We ran r2SCAN meta-GGA on γ-FeSi2 ((111) plane strained biaxially by +1.5%, remaining dimensions unchanged) and found that its density of states within about 0.2 eV of the Fermi level is 0.868 states/eV per atom, its mean Fermi velocity is 4.124 10⁵ m/s, its energy relative to the unstrained cell is 7.239 meV/atom and its mean in-plane stress, positive in tension is 5.892 GPa.
We ran r2SCAN+rVV10 on K2UTe2Se [No. 12] and found that its energy of formation is -1.35 eV per atom.
When Ga5Sc3N8 [No. 156] is calculated with r2SCAN+rVV10, the hole mass (harmonic mean over directions) is 0.688 m_e.
We ran HSE06+D3 on C14 Laves phase TaFe2 and found that its energy of formation is 0.00 eV per atom. In experiments on it, the formation enthalpy is -13.8 kcal/mol, or -0.199 eV/atom (298 K).